First-principles data

DFT (r2SCAN) predicts that LiRb3Si4 [Pnma, orthorhombic] has a ΔE_hull of 0.0 meV atom⁻¹, a cohesive energy (E_coh) of 2.98 eV per atom and a crystal density of 2.50 g/cm3.
DFT (r2SCAN) predicts that Ag4TeO5 [I4/m] has a ΔE_hull of 18 meV atom⁻¹, a cohesive energy (E_coh) of 3.33 eV per atom, a crystal density of 7.72 g/cm3 and a formation energy per atom including spin-orbit coupling of -0.523 eV per atom.
DFT (r2SCAN) gives IrAuF6 [P-1, triclinic] a ΔE_hull of 31 meV atom⁻¹, a cohesive energy (E_coh) of 3.38 eV per atom, a crystal density of 7.34 g/cm3 and a formation energy per atom including spin-orbit coupling of -1.416 eV per atom.
DFT (r2SCAN) gives BiAgSr3O6 [R-3c, rhombohedral] a ΔE_hull of 3 meV atom⁻¹, a cohesive energy (E_coh) of 4.58 eV per atom, a crystal density of 6.57 g/cm3 and a formation energy per atom including spin-orbit coupling of -2.036 eV per atom.
r2SCAN+rVV10 gives CdTeBr6 [C2/m, monoclinic] a ΔE_hull of 67 meV atom⁻¹, a cohesive energy (E_coh) of 2.17 eV per atom, a crystal density of 4.79 g/cm3 and a formation energy per atom including spin-orbit coupling of -0.570 eV per atom.
DFT (r2SCAN) predicts that RbP3O8 [P-3, trigonal] has a ΔE_hull of 0.0 meV atom⁻¹, a cohesive energy (E_coh) of 5.06 eV per atom and a crystal density of 3.26 g/cm3.
DFT (r2SCAN) gives huntite-type YGa3(BO3)4 [R32] a ΔE_hull of 5 meV atom⁻¹, a cohesive energy (E_coh) of 6.17 eV per atom and a crystal density of 4.62 g/cm3.
DFT (r2SCAN) predicts that lithium platinate [C2/m, monoclinic] has a ΔE_hull of 0.0 meV atom⁻¹, a cohesive energy (E_coh) of 4.39 eV per atom, a crystal density of 7.67 g/cm3 and a formation energy per atom including spin-orbit coupling of -1.510 eV per atom.
DFT (r2SCAN) predicts that GaLaOSe2 [Pca21, orthorhombic] has a ΔE_hull of 0.0 meV atom⁻¹, a cohesive energy (E_coh) of 4.99 eV per atom and a crystal density of 5.76 g/cm3.
r2SCAN+rVV10 predicts that NaN2H6Br [C2/c, monoclinic] has a ΔE_hull of 7 meV atom⁻¹, a cohesive energy (E_coh) of 3.27 eV per atom and a crystal density of 1.91 g/cm3.
r2SCAN+rVV10 predicts that HgTl2Cl3F [Immm, orthorhombic] has a ΔE_hull of 57 meV atom⁻¹, a cohesive energy (E_coh) of 2.68 eV per atom, a crystal density of 6.50 g/cm3 and a formation energy per atom including spin-orbit coupling of -1.153 eV per atom.
DFT (r2SCAN) gives TaSrBaN3 [C2/c, monoclinic] a ΔE_hull of 56 meV atom⁻¹, a cohesive energy (E_coh) of 5.64 eV per atom, a crystal density of 7.07 g/cm3 and a formation energy per atom including spin-orbit coupling of -1.281 eV per atom.
r2SCAN+rVV10 gives BiRaO2Br [Cmcm, orthorhombic] a ΔE_hull of 0.0 meV atom⁻¹, a cohesive energy (E_coh) of 4.41 eV per atom, a crystal density of 7.57 g/cm3 and a formation energy per atom including spin-orbit coupling of -2.047 eV per atom.
r2SCAN+rVV10 gives In2ZnTe2Se2 [P1, triclinic] a ΔE_hull of 10 meV atom⁻¹, a cohesive energy (E_coh) of 3.08 eV per atom, a crystal density of 5.58 g/cm3 and a formation energy per atom including spin-orbit coupling of -0.592 eV per atom.
r2SCAN+rVV10 gives C4H9N9O5 [P-1, triclinic] a ΔE_hull of 368 meV atom⁻¹, a cohesive energy (E_coh) of 4.30 eV per atom and a crystal density of 1.86 g/cm3.
DFT (r2SCAN) gives ReHo3O7 [C2221, orthorhombic] (remark: 4f levels left out) a ΔE_hull of 27 meV atom⁻¹, a crystal density of 9.25 g/cm3 and a total magnetic moment without the 4f contribution of 0.00 μB per formula unit.
r2SCAN+rVV10 predicts that Pb5SrSe6 [C2/m, monoclinic] has a ΔE_hull of 7 meV atom⁻¹, a cohesive energy (E_coh) of 3.76 eV per atom, a crystal density of 7.56 g/cm3 and a formation energy per atom including spin-orbit coupling of -0.859 eV per atom.
r2SCAN+rVV10 gives ZrTeSe4 [P2/m, monoclinic] a ΔE_hull of 65 meV atom⁻¹, a cohesive energy (E_coh) of 3.98 eV per atom, a crystal density of 5.49 g/cm3 and a formation energy per atom including spin-orbit coupling of -0.763 eV per atom.
DFT (r2SCAN) predicts that barium zinc fluoride [I41/a, tetragonal] has a ΔE_hull of 47 meV atom⁻¹, a cohesive energy (E_coh) of 4.53 eV per atom and a crystal density of 4.64 g/cm3.
DFT (r2SCAN) gives AgGa5Se8 [C2] a ΔE_hull of 6 meV atom⁻¹, a cohesive energy (E_coh) of 3.31 eV per atom and a crystal density of 5.18 g/cm3.
DFT (r2SCAN) gives Ga3Cs2 [I4/mmm, tetragonal] a ΔE_hull of 1 meV atom⁻¹, a cohesive energy (E_coh) of 2.20 eV per atom and a crystal density of 4.92 g/cm3.
DFT (r2SCAN) gives Ag2Cr2SiS6 [C2/m] a ΔE_hull of 35 meV atom⁻¹, a cohesive energy (E_coh) of 3.90 eV per atom and a crystal density of 4.09 g/cm3.
r2SCAN+rVV10 gives CsNa2PS4 [I-42m] a ΔE_hull of 25 meV atom⁻¹, a cohesive energy (E_coh) of 3.46 eV per atom and a crystal density of 2.63 g/cm3.
r2SCAN+rVV10 predicts that Rb2LiTaSe4 [Fddd] has a ΔE_hull of 0.0 meV atom⁻¹, a cohesive energy (E_coh) of 4.11 eV per atom, a crystal density of 4.42 g/cm3 and a formation energy per atom including spin-orbit coupling of -1.305 eV per atom.